Y5GaTe4 in I4/m by r2SCAN+rVV10 -> density 5.97 g/cm³, energy above competing phases 7 meV/atom, cohesive energy 4.94 eV/atom, states at Fermi level 0.36 per eV per atom
TaNb5Co4Ni2 in Imm2 by GGA-PBEsol -> density 10.00 g/cm³, mean distance to the nearest neighbour 2.510 Å, lattice constant a 4.213 Å, lattice constant b 12.04 Å, lattice constant c 6.534 Å, mean distance from the Ta site to its 8 nearest neighbours 2.476 Å
GdFe4Al8 in #139 by r²SCAN -> density 5.19 g/cm³, energy above competing phases -28 meV/atom, cohesive energy 4.33 eV/atom, states at Fermi level 0.46 per eV per atom
TlAuO2 in R-3m by r²SCAN -> density 11.01 g/cm³, energy above competing phases 43 meV/atom, cohesive energy 3.29 eV/atom, states at Fermi level 0.31 per eV per atom
RuSiO4 in C2/m by r²SCAN -> density 5.86 g/cm³, energy above competing phases 169 meV/atom, cohesive energy 5.66 eV/atom, states at Fermi level 0.07 per eV per atom
Ti7GaC8 in #225 by r²SCAN -> density 5.09 g/cm³, energy above competing phases 231 meV/atom, cohesive energy 6.66 eV/atom, states at Fermi level 0.28 per eV per atom
57.6ZrO2–29.4HfO2–13Ta2O5 glass (mol%) by r2SCAN+rVV10 (remark: a learned potential made the glass) -> density 7.239 g/cm³, Young's modulus 131.243 GPa, mean coordination of the cations 6.422, mean bond length 2.097 Å, formation energy -3.521 eV/atom
Bi2MgCo2O8 in #12 by r2SCAN+U -> density 7.09 g/cm³, energy above competing phases 164 meV/atom